Within r²SCAN, SnPt5Si (space group P4/mmm) (remark: metallic, and in good metals electrons carry most of the heat) is found to have a Wiedemann–Franz estimate of κ_e at T = 300 K of 41 W m-1 K-1, a ratio of bulk modulus to shear modulus of 2.94, a speed of sound (longitudinal) of 4.41 km s⁻¹, a transverse elastic wave velocity v_t of 2.14 km s⁻¹, a Debye-averaged speed of sound of 2.40 km s⁻¹, a Debye temperature (Θ_D) of 284 K and a minimum lattice thermal conductivity of 0.76 W m-1 K-1.
Zn3Cu2Ta (space group P4/mmm) was studied in r²SCAN (remark: metallic, and in good metals electrons carry most of the heat), where its Wiedemann–Franz estimate of κ_e at T = 300 K equals 67 W m-1 K-1, its ratio of bulk modulus to shear modulus equals 2.28, its speed of sound (longitudinal) equals 4.78 km s⁻¹, its transverse elastic wave velocity v_t equals 2.52 km s⁻¹, its Debye-averaged speed of sound equals 2.81 km s⁻¹, its Debye temperature (Θ_D) equals 352 K and its minimum lattice thermal conductivity equals 0.96 W m-1 K-1.
Within r²SCAN, Ni2Ga2Sn (space group P-3m1) (remark: metallic, and in good metals electrons carry most of the heat) is found to have a Wiedemann–Franz estimate of κ_e at T = 300 K of 65 W m-1 K-1, a ratio of bulk modulus to shear modulus of 2.35, a speed of sound (longitudinal) of 4.86 km s⁻¹, a transverse elastic wave velocity v_t of 2.53 km s⁻¹, a Debye-averaged speed of sound of 2.83 km s⁻¹, a Debye temperature (Θ_D) of 341 K and a minimum lattice thermal conductivity of 0.90 W m-1 K-1.
AlGa2Ta (space group I4/mmm) was studied in r²SCAN (remark: metallic, and in good metals electrons carry most of the heat), where its electronic contribution to the thermal conductivity (WF law, PBEsol, 300 K) equals 24 W m-1 K-1, its ratio of bulk modulus to shear modulus equals 1.40, its speed of sound (longitudinal) equals 5.44 km s⁻¹, its transverse elastic wave velocity v_t equals 3.30 km s⁻¹, its Debye-averaged speed of sound equals 3.64 km s⁻¹, its Debye temperature (Θ_D) equals 435 K and its minimum lattice thermal conductivity equals 1.1 W m-1 K-1.
Cr2AgTe4 (space group Fd-3m) was studied in r²SCAN+rVV10 (remark: metallic, and in good metals electrons carry most of the heat), where its electronic contribution to the thermal conductivity (WF law, PBEsol, 300 K) equals 12 W m-1 K-1, its ratio of bulk modulus to shear modulus equals 4.79, its speed of sound (longitudinal) equals 3.42 km s⁻¹, its transverse elastic wave velocity v_t equals 1.38 km s⁻¹, its Debye-averaged speed of sound equals 1.57 km s⁻¹, its Debye temperature (Θ_D) equals 156 K and its minimum lattice thermal conductivity equals 0.39 W m-1 K-1.
HoIr2 (space group Fd-3m) was studied in r²SCAN (remark: metallic, and in good metals electrons carry most of the heat), where its Wiedemann–Franz estimate of κ_e at T = 300 K equals 9.5 W m-1 K-1, its ratio of bulk modulus to shear modulus equals 2.33, its speed of sound (longitudinal) equals 4.47 km s⁻¹, its transverse elastic wave velocity v_t equals 2.34 km s⁻¹, its Debye-averaged speed of sound equals 2.61 km s⁻¹, its Debye temperature (Θ_D) equals 299 K and its minimum lattice thermal conductivity equals 0.75 W m-1 K-1.
Sr2Zn3Al (space group Cm) was studied in r²SCAN (remark: metallic, and in good metals electrons carry most of the heat), where its electronic contribution to the thermal conductivity (WF law, PBEsol, 300 K) equals 18 W m-1 K-1, its ratio of bulk modulus to shear modulus equals 1.78, its speed of sound (longitudinal) equals 3.89 km s⁻¹, its transverse elastic wave velocity v_t equals 2.21 km s⁻¹, its Debye-averaged speed of sound equals 2.45 km s⁻¹, its Debye temperature (Θ_D) equals 253 K and its minimum lattice thermal conductivity equals 0.55 W m-1 K-1.
Within r²SCAN, AlZr3N (space group Cmcm) (absolute temperature 300 K) (remark: metallic, and in good metals electrons carry most of the heat; the lattice part leaves out scattering by electrons, so may be too high) is found to have a Wiedemann–Franz estimate of κ_e at T = 300 K of 23 W m-1 K-1, a phonon thermal conductivity of 16 W m-1 K-1, a lattice contribution to thermal conductivity in the isotopically pure limit of 17 W m-1 K-1, a polycrystalline lattice thermal conductivity (100 nm grain size) of 8.8 W m-1 K-1, a phonon thermal diffusivity D_ph of 7.7 mm²/s, a volumetric heat capacity at constant volume of 2.06 MJ/(m³ K) and a heat-capacity-weighted anharmonic phonon linewidth as a percentage of frequency of 0.43.